{"formula": "Al6Zn2Ni", "sg": "P-62m", "xc": "DFT (PBEsol)", "lowest zone-centre optic mode frequency (negative when imaginary) [1/cm]": 86.04}
{"formula": "GaCoTi2", "sg": "F-43m", "xc": "DFT (r2SCAN)", "remark": "doubtful", "lowest zone-centre optic mode frequency (negative when imaginary) [1/cm]": 171.9}
{"formula": "PbPtYLi", "sg": "F-43m", "xc": "vdW-DF-cx", "lowest zone-centre optic mode frequency (negative when imaginary) [1/cm]": 108.7}
{"formula": "Na4CsCl5", "sg": "Immm", "xc": "PET-OMat-S (machine-learned potential)", "lowest zone-centre optic mode frequency (negative when imaginary) [1/cm]": -68.30}
{"formula": "NiTa8", "sg": "I4/mmm", "xc": "MACE-MPA-0 (machine-learned potential)", "lowest zone-centre optic mode frequency (negative when imaginary) [1/cm]": 70.23}
{"formula": "Cd2La", "sg": "Fd-3m", "xc": "PET-OMat-S (machine-learned potential)", "lowest zone-centre optic mode frequency (negative when imaginary) [1/cm]": 55.06}
{"formula": "Ru3Cu3NbTa2Ti3", "sg": "Cmm2", "xc": "DFT (r2SCAN)", "lowest zone-centre optic mode frequency (negative when imaginary) [1/cm]": 63.74}
{"formula": "Sn3Cd2O8", "sg": "C2/m", "case": "pressure: 4.5 GPa", "xc": "DFT (PBEsol)", "lowest zone-centre optic mode frequency (negative when imaginary) [1/cm]": 99.48, "mean clamped-ion dielectric constant": 4.440, "direction-averaged n(0)": 2.107}
{"formula": "PdLu", "sg": "Cmcm", "xc": "hybrid DFT (HSE06)", "lowest zone-centre optic mode frequency (negative when imaginary) [1/cm]": 84.95}
{"formula": "zircon lutetium orthovanadate", "case": "under biaxial strain of +0.8% in the (001) plane", "xc": "hybrid DFT (HSE06)", "lowest zone-centre optic mode frequency (negative when imaginary) [1/cm]": 104.0}
{"formula": "InAlPSb", "sg": "R3m", "case": "+2.4% uniaxial strain along [1-100]", "xc": "SOGGA", "remark": "doubtful: differences from other cells or methods may come from unequal k-meshes, smearings or other settings", "lowest zone-centre optic mode frequency (negative when imaginary) [1/cm]": 26.61}
{"formula": "FeCrTa2", "sg": "Fm-3m", "xc": "MACE-MPA-0 (machine-learned potential)", "lowest zone-centre optic mode frequency (negative when imaginary) [1/cm]": 172.5}